AlPTe3Se (P1) / DFT-PBEsol / volume of the conventional unit cell: 177.8 Å³ / number of atoms in the cell: 6
N$_{8}$Sc$_{7}$Y (Cmmm) / PET-OMAD-S (machine-learned potential) / volume of the unit cell (32 atoms): 369.6 Å³ / volume per atom: 11.55 Å³
TlF (Fm-3m) / r2SCAN+rVV10 / conventional cell volume (8 atoms): 167.5 Å³
CuAlW2O8 (P2) / DFT-PBE / unit cell volume (12 atoms): 128.5 Å³ / volume per atom: 10.71 Å³
Ag$_{3}$AuF$_{6}$ (P2$_{1}$/c) / DFT-r2SCAN / volume of the conventional unit cell: 299.4 Å³ / number of atoms in the cell: 20 / volume per atom: 14.97 Å³
RuTaO4 (Cmmm) / DFT-PBE / unit-cell volume: 137.5 Å³ / number of atoms in the cell: 12
Cu2InGaO4 (P-3m1) / DFT-PBEsol / volume of the conventional unit cell: 98.41 Å³ / number of atoms in the cell: 8 / volume per atom: 12.30 Å³
HfNb$_{2}$Se$_{6}$ (C2/m) / rVV10 / unit cell volume (18 atoms): 424.8 Å³ / volume per atom: 23.60 Å³
Ba$_{3}$Cu$_{2}$O$_{5}$ (Cmcm) / DFT-r2SCAN / volume of the unit cell: 674.4 Å³ / number of formula units Z: 4 / volume per atom: 16.86 Å³
GaMg$_{3}$Pt (P2$_{1}$/c) / DFT-r2SCAN / unit-cell volume (Z = 4): 376.6 Å³
N$_{3}$TaZr (R3c) / DFT-r2SCAN / unit cell volume (hexagonal axes): 363.6 Å³ / number of formula units Z: 6
As$_{2}$CaHfO$_{8}$ (C2/m) / r2SCAN+rVV10 / unit cell volume (Z = 2): 328.8 Å³ / volume per atom: 13.70 Å³
I$_{2}$NbTaTe$_{2}$ (Cm) / r2SCAN+rVV10 / volume of the unit cell: 696.5 Å³ / number of formula units Z: 4
MoS$_{6}$Sn$_{2}$ (C2/m) / vdW-DF / cell volume V: 438.5 Å³ / number of formula units Z: 2
Br$_{3}$CsSr (P4/mbm) / DFT-HSE06 / cell volume V (10 atoms): 417.7 Å³
Ti2AlSi2 (Immm) / r2SCAN+SOC / volume of the unit cell (10 atoms): 149.2 Å³